Calculated properties

We ran r2SCAN meta-GGA on Ga2Ni7Ca3 (R-3m) and found that its elastic constant (C11) is 165 GPa, its elastic constant (C12) is 63.2 GPa, its elastic constant (C13) is 70.7 GPa, its elastic constant (C33) is 204 GPa, its elastic constant (C44) is 50.3 GPa and its elastic constant (C14) is 10.9 GPa.

We ran SOGGA on NbY6Se12 (R-3) (remark: doubtful: it includes the strain energy of another functional's geometry) and found that its energy of formation is -1.47 eV/atom.

When PtNiMnNb (Pmmm) is calculated with r2SCAN meta-GGA, the states at the Fermi level per eV per atom of its element (Nb 4d) is 0.37, the states at the Fermi level per eV per atom of its element (Mn 3d) is 0.27, the states at the Fermi level per eV per atom of its element (Ni 3d) is 0.31 and the states at the Fermi level per eV per atom of its element (Pt 5d) is 0.15.

We ran r2SCAN meta-GGA on ZnTi6Sb (Pm-3) and found that its field gradient Vzz (Ti) is 3.74 ×10²¹ V/m², its field gradient's asymmetry (Ti) is 0.87, its quadrupole coupling size (Ti) is 22.3 MHz, its highest NQR line (Ti) is 4.40 MHz, its field gradient Vzz (Zn) is -0.37 ×10²¹ V/m² and its field gradient's asymmetry (Zn) is 0.55.

When Sn4PtPd2 (R-3m) is calculated with r2SCAN meta-GGA, the plasma frequency is 6.29 eV, the rms Fermi velocity is 10.1 ×10⁵ m/s, the resistivity times mean free path is 12.9 ×10⁻¹⁶ Ω m², the lowest plasma frequency is 4.80 eV, the highest plasma frequency is 6.92 eV and the resistivity times mean free path along best axis is 10.6 ×10⁻¹⁶ Ω m².

When Fe3Ti2Si (P63/mmc) is calculated with r2SCAN meta-GGA, the computed band gap is 0.00 eV.

When amorphous Ge23Sb38S39 (at.%) is calculated with r2SCAN with HSE06's shift (remark: a learned potential made the glass), the refractive index at 1550 nm is 4.128.

We ran r2SCAN+rVV10 on ordered RbAsSe1.5S0.5 (P1) and found that its mean Bader charge (Rb) is 0.82 e, its mean Bader charge (As) is 0.58 e, its mean Bader charge (Se) is -0.64 e and its mean Bader charge (S) is -0.88 e.

When Pd2Zr (I4/mmm) is calculated with r2SCAN meta-GGA, the resistivity at 300 K (a) is 13 μΩ cm and the resistivity at 300 K (c) is 25 μΩ cm.

We ran r2SCAN meta-GGA on PtCaGe2 (Cmcm) and found that its resistivity times mean free path along worst axis is 29.9 ×10⁻¹⁶ Ω m².

We ran r2SCAN meta-GGA on lithium yttrium tungstate (LiYW2O8) (P2/c) and found that its volume is 12.2 Å³/atom.

When amorphous HfO2–ZrO2–MgO–Al2O3 (34.8 mol% HfO2, 27 mol% ZrO2, 25.8 mol% MgO, 12.4 mol% Al2O3) is calculated with r2SCAN+rVV10 (remark: a learned potential made the glass; this method failed its lab check; its conductivities tend to be low), the Allen-Feldman thermal conductivity at 300 K is 0.942 W/(m K) and the thermal diffusivity at 300 K is 0.371 mm²/s.

When CuY2Si (Amm2) is calculated with r2SCAN meta-GGA, the resistivity times mean free path along worst axis is 39.8 ×10⁻¹⁶ Ω m² and the spin polarisation of current is 25 %.

When hexagonal barium titanium sulfide (P63/mmc) is calculated with r2SCAN meta-GGA, the sunlight absorbed by an opaque piece is 71 %, the daylight through a 10 nm film is 52 %, the width of hyperbolic range is 0.00 eV and the mean interband ε2 from 800 to 2500 nm is 7.2.

We ran r2SCAN meta-GGA on hydrogen at an interstitial site paired with silicon on the germanium site in alpha-quartz germania (P3121) and found that its binding energy (positive if they attract) (Si_Ge(0) + H_i(+1) → Si_Ge–H_i(+1)) is -0.05 eV.

When BaUS3 (Imma) is calculated with r2SCAN+rVV10, the site moments (U) is 1.87 μB.

We ran HSE06 hybrid DFT on hydrogen at an interstitial site in moganite (silica) and found that its transition level above valence band (+1/-1) is 5.07 eV and its transition level below conduction band (+1/-1) is 2.70 eV.

When MnSbO (P4/nmm) is calculated with r2SCAN+rVV10, the largest spin moment within a sphere is 3.71 μB and the best other order less best altermagnet is -159 meV per magnetic atom.

We ran r2SCAN with HSE06 band edges on a zinc interstitial in WZn2O4 (C2/c) (remark: further charges may be stable) and found that its transition level above valence band (+2/0) is 1.07 eV.

When Ti2GeWN6 (Pna21) is calculated with r2SCAN meta-GGA, the density is 6.66 g/cm³ and the cohesive energy is 5.86 eV/atom.

We ran r2SCAN meta-GGA on Er3DyLi4S8 (R-3m) and found that its mean electron mass is 0.50 m_e.

When CuRh2Se4 (C2/m) is calculated with r2SCAN meta-GGA, the plasma frequency is 3.06 eV, the rms Fermi velocity is 3.61 ×10⁵ m/s, the resistivity times mean free path is 21.4 ×10⁻¹⁶ Ω m², the lowest plasma frequency is 2.54 eV, the highest plasma frequency is 3.47 eV and the resistivity times mean free path along best axis is 16.9 ×10⁻¹⁶ Ω m².

We ran r2SCAN+SOC on electrons in InCa2N (Cmcm) (remark: The undoped crystal's own electrons and holes change the coefficient by 10 μV/K or more up to 10²¹ per cm³ at 300 K, up to 10²¹ at 600 K and up to 10²¹ at 900 K, and the second set's often at heavier doping and lower temperature too. Those values, of which some even have their sign reversed, hang on the overlap, and on giving electrons and holes the same relaxation time. r2SCAN can close a real gap. HSE06 gives these bands no gap) and found that its Seebeck coefficient at 300 K (doping 1e+18 per cm³) is 12 μV/K, its Seebeck coefficient at 300 K (doping 1e+19 per cm³) is 12 μV/K and its Seebeck coefficient at 300 K (doping 1e+20 per cm³) is 13 μV/K.

We ran r2SCAN meta-GGA on Mg4Rh7Ge6 (Im-3m) and found that its mean Bader charge (Mg) is 1.65 e, its mean Bader charge (Rh) is -0.84 e and its mean Bader charge (Ge) is -0.12 e.

We ran GGA-PBEsol on InTaSeCl4 (C2) and found that its lowest optical phonon at the zone centre (negative if imaginary) is 25.32 cm⁻¹, its mean electronic relative permittivity is 5.459 and its long-wavelength refractive index (mean over directions) is 2.337.

We ran HISS+SOC on Ga4In8Sb9P3 (Fmm2) and found that its computed band gap is 0.53 eV.

We ran GGA-PBEsol on V6SiAs (Pm-3) (remark: without LO-TO splitting) and found that its top optical phonon is 352 cm-1.

When TaTi2Sr3O9 (P-3m1) is calculated with HSE06 hybrid DFT, the computed band gap is 0.00 eV.

When CsBiNb2O7 (Pmc21) is calculated with r2SCAN meta-GGA (remark: signs depend on the cell's orientation), the second-harmonic coefficient (d33) is -8.65 pm/V, the second-harmonic coefficient (d32) is -1.60 pm/V and the second-harmonic coefficient (d31) is 0.07 pm/V.

When AlIn2RbCs2Se6 (110) (I4/mcm) is calculated with r2SCAN+rVV10, the adsorption energy of H2O by the try's functional is -0.90 eV.

When electrons in calcium peroxide (CaO2) (Immm) is calculated with HSE06+SOC, the Seebeck coefficient at 900 K (doping 1e+18 per cm³) is -711 μV/K, the Seebeck coefficient at 900 K (doping 1e+19 per cm³) is -513 μV/K, the Seebeck coefficient at 900 K (doping 1e+20 per cm³) is -318 μV/K and the Seebeck coefficient at 900 K (doping 1e+21 per cm³) is -140 μV/K.

We ran HSE06 hybrid DFT on InCuTeS (101) (I212121) (S-terminated, with In beneath, from the bulk band edges) and found that its surface electron affinity is 4.85 eV.